Compound, Space group, System, Functional, "Bare plasma frequency from the r2SCAN functional, after any correction for spin-orbit effects [eV]"
Ru7Ta, P-6m2, -, "the bands' velocities (r2SCAN, with PBEsol's spin-orbit correction)", 5.70
Rh4SnZn3, P4/mmm, -, "the bands' velocities (r2SCAN, with PBEsol's spin-orbit correction)", 5.54
Lu3Se2Si, P-3m1, spin-orbit: if heavy, "the bands' velocities (r2SCAN, with PBEsol's spin-orbit correction)", 4.38